Q: What does r2SCAN+rVV10 give for a face-centered cubic Rh(110)/B2 NdCd(110) junction?
A: The work of separation W_sep is 4.12 J m-2, the shortest film–substrate distance is 2.72 angstrom and the work function difference (Rh minus NdCd) is 0.936 eV.

Task: estimate the r2SCAN+rVV10 result for a hexagonal YB2(10-11)/hexagonal CuS(0001) junction.
Answer: work of separation W_sep 2.24 J m-2 and shortest film–substrate distance 1.94 angstrom

Task: estimate the r2SCAN+rVV10 result for a rhombohedral NaHoS2(10-14)/cubic InP(110) junction.
Answer: work of separation W_sep 0.642 J m-2, shortest film–substrate distance 2.70 angstrom and interface dipole potential -0.967 eV

Q: What does r2SCAN+rVV10 give for a rock-salt NbN(100)/L12 Ni3Si(100) junction?
A: The work of separation W_sep is 3.34 J m-2, the shortest film–substrate distance is 2.05 angstrom and the work function difference (NbN minus Ni3Si) is -1.98 eV.

Q: What does r2SCAN+rVV10 give for a cubic KCl(100)/tetragonal AuI(001) junction?
A: The work of separation W_sep is 0.191 J m-2, the shortest film–substrate distance is 3.88 angstrom and the interface dipole potential is -0.155 eV.

Task: estimate the r2SCAN+rVV10 result for a hexagonal C(0001)/hexagonal Si3N4(0001) junction, lattice match 2 (remark: this method failed a lab check: work of separation).
Answer: work of separation W_sep 0.348 J m-2

Q: What does r2SCAN+rVV10 give for a tetragonal TaRu(101)/cubic CeO2(110) junction (remark: this method failed a lab check: work of separation)?
A: The work of separation W_sep is 2.64 J m-2.

Task: estimate the r2SCAN+rVV10 result for F-43m AlP(110) on Cmce BaSiN2(010).
Answer: work of separation W_sep 0.47 J m-2, shortest film–substrate distance 3.53 angstrom and interface dipole potential 2.62 eV

Task: estimate the r2SCAN+rVV10 result for an orthorhombic YCuS2(001)/rhombohedral InSe(0001) junction.
Answer: work of separation W_sep 0.28 J m-2, shortest film–substrate distance 2.45 angstrom and interface dipole potential 0.34 eV

Q: What does r2SCAN+rVV10 give for a body-centered cubic Ta(110)/orthorhombic Pd3B(001) junction?
A: The work of separation W_sep is 4.38 J m-2, the shortest film–substrate distance is 2.27 angstrom and the work function difference (Ta minus Pd3B) is -0.0225 eV.

Task: estimate the r2SCAN+rVV10 result for a trigonal ZrTe2(0001)/bixbyite Lu2O3(110) junction (remark: this method failed a lab check: work of separation).
Answer: work of separation W_sep 0.467 J m-2

Q: What does r2SCAN+rVV10 give for a rhombohedral KPrO2(0001)/t-HfO2(101) junction?
A: The work of separation W_sep is 0.27 J m-2, the shortest film–substrate distance is 3.13 angstrom and the interface dipole potential is -0.62 eV.

Task: estimate the r2SCAN+rVV10 result for a cubic antiperovskite Sr3BiN(110)/TiO2(101) (I4_1/amd) junction.
Answer: work of separation W_sep 0.93 J m-2 and shortest film–substrate distance 2.42 angstrom

Task: estimate the r2SCAN+rVV10 result for a 3C-Ag(100)/monoclinic ZrO2(110) junction (remark: this method failed a lab check: work of separation).
Answer: work of separation W_sep 0.930 J m-2

Task: estimate the r2SCAN+rVV10 result for a tetragonal CoGa3(111)/fcc Cu(111) junction, lattice match 2.
Answer: work of separation W_sep 2.61 J m-2, shortest film–substrate distance 2.38 angstrom and work function difference (CoGa3 minus Cu) -0.270 eV

Q: What does r2SCAN+rVV10 give for a chalcopyrite MgGeAs2(001)/proustite Ag3AsS3(11-20) junction?
A: The work of separation W_sep is 1.02 J m-2, the shortest film–substrate distance is 2.44 angstrom and the interface dipole potential is -0.10 eV.

Q: What does r2SCAN+rVV10 give for Na(110) on Mo2N(100) (anti-anatase structure) (remark: this method failed its lab check)?
A: The work of separation W_sep is 1.11 J m-2, the metal–substrate work of adhesion Wa (not exceeding 2σ_metal) is 0.53 J m-2 and the contact angle is 0 deg.

Task: estimate the r2SCAN+rVV10 result for Pm-3m YPt3(110) on Pnma LaLuO3(100) (remark: this method failed a lab check: work of separation).
Answer: work of separation W_sep 2.45 J m-2

Q: What does r2SCAN+rVV10 give for a pyrite-type PdAs2(100)/cubic CaSe(100) junction (remark: this method failed a lab check: work of separation)?
A: The work of separation W_sep is 0.608 J m-2.

Task: estimate the r2SCAN+rVV10 result for a tetragonal HfSiS(001)/cubic spinel ZnAl2S4(100) junction (remark: this method failed a lab check: work of separation).
Answer: work of separation W_sep 0.36 J m-2

Q: What does r2SCAN+rVV10 give for an orthorhombic antiperovskite Ba3GeO(010)/orthorhombic SiS2(010) junction?
A: The work of separation W_sep is 0.374 J m-2, the shortest film–substrate distance is 3.27 angstrom and the interface dipole potential is -1.54 eV.

Task: estimate the r2SCAN+rVV10 result for a cubic TiPtGe(110)/cubic IrP3(110) junction.
Answer: work of separation W_sep 3.05 J m-2, shortest film–substrate distance 2.35 angstrom and interface dipole potential 0.113 eV

Task: estimate the r2SCAN+rVV10 result for a cubic FeRh(110)/cubic ZnS(110) junction (remark: this method failed a lab check: work of separation).
Answer: work of separation W_sep 1.61 J m-2

Q: What does r2SCAN+rVV10 give for an orthorhombic GeSe(100)/α-B6O(10-11) junction?
A: The work of separation W_sep is 1.90 J m-2, the shortest film–substrate distance is 2.01 angstrom and the interface dipole potential is -1.58 eV.